Within r²SCAN, NiAs-type TiSb is found to have a states at Fermi level with spin-orbit coupling of 0.77 per eV per atom.

Within r²SCAN, Cd<sub>3</sub>BeO<sub>4</sub> in No. 31 is found to have a bulk modulus of 129 GPa.